Calculated properties

formula  symmetry  method  remark  result
InSc2N3  Immm, orthorhombic  DFT-PBEsol  -  volume of the conventional unit cell (Z = 2) 139.3 Å³; volume per atom 11.61 Å³
BiSeCl  P63mc, hexagonal  rVV10  -  volume of the conventional unit cell (6 atoms) 181.4 Å³; volume per atom 30.23 Å³
MgPdIn  F-43m, cubic  DFT-PBEsol  -  volume of the conventional unit cell 249.1 Å³; number of formula units Z 4; volume per atom 20.76 Å³
Fe4O5  Cmcm, orthorhombic  B3LYP  -  volume of the conventional unit cell 365.0 Å³; number of atoms in the cell 36; volume per atom 10.14 Å³
TiRuFeAl  F-43m  DFT-PBEsol  -  volume of the conventional unit cell (Z = 4) 206.5 Å³; volume per atom 12.91 Å³
HfNb2VC4  I4/mmm, tetragonal  PET-MAD-S 1.6 (machine-learned potential)  -  volume of the conventional unit cell 175.8 Å³; number of formula units Z 2
Co2NiO3  P-3m1, trigonal  DFT-PBEsol  not the ground state  volume of the conventional unit cell (6 atoms) 52.44 Å³; volume per atom 8.740 Å³
GdCuZn2  Cmcm, orthorhombic  r²SCAN+rVV10  -  volume of the conventional unit cell (Z = 4) 275.4 Å³
H4CuO2Br2  C2/m, monoclinic  SevenNet-0 (machine-learned potential)  not the ground state  volume of the conventional unit cell (Z = 2) 287.0 Å³; volume per atom 15.94 Å³
Rb2CuAuO4  Amm2, orthorhombic  DFT-HSE06  -  volume of the conventional unit cell 336.3 Å³; number of atoms in the cell 16; volume per atom 21.02 Å³
SrHfO3  Im-3, cubic  DFT-r2SCAN  -  volume of the conventional unit cell (Z = 8) 550.4 Å³; volume per atom 13.76 Å³
Sn  Pm-3m  DFT-PBE  -  volume of the conventional unit cell 29.54 Å³; number of atoms in the cell 1
MgGeP2  P3m1, trigonal  PET-MAD-S 1.6 (machine-learned potential)  -  volume of the conventional unit cell 90.47 Å³; number of atoms in the cell 4
rock-salt LaSe  Fm-3m  DFT-PBE  -  volume of the conventional unit cell 229.4 Å³; number of formula units Z 4
K2ZrPoO6  Fm-3m, cubic  DFT-PBEsol  -  volume of the conventional unit cell 557.9 Å³; number of atoms in the cell 40
Bi2Se  P-3m1, trigonal  rev-vdW-DF2  -  volume of the conventional unit cell (12 atoms) 374.8 Å³; volume per atom 31.23 Å³
Cu3GeTe4  I-42m, tetragonal  r²SCAN+rVV10  -  volume of the conventional unit cell 412.2 Å³; number of formula units Z 2
C5H8N2O2  Pnma, orthorhombic  r²SCAN+rVV10  -  volume of the conventional unit cell 584.1 Å³; number of atoms in the cell 68; volume per atom 8.590 Å³
Rb2NaIrBr6  P-3m1, trigonal  DFT-HSE06  -  volume of the conventional unit cell 349.8 Å³; number of atoms in the cell 10
Sr2Mg2SiGe  Pmc21  DFT (LDA)  -  volume of the conventional unit cell (12 atoms) 288.7 Å³
Au5Cu3  P4/mmm, tetragonal  MACE-MPA-0 (machine-learned potential)  -  volume of the conventional unit cell 127.0 Å³; number of atoms in the cell 8
Rb2Be2O3  Cmce, orthorhombic  r²SCAN+rVV10  -  volume of the conventional unit cell 419.4 Å³; number of atoms in the cell 28
MnPtSb  P42/mmc, tetragonal  DFT-PBEsol  -  volume of the conventional unit cell (6 atoms) 118.9 Å³; volume per atom 19.82 Å³
Ta3Mo2Rh  P4/mmm, tetragonal  DFT-PBEsol  -  volume of the conventional unit cell 96.88 Å³; number of atoms in the cell 6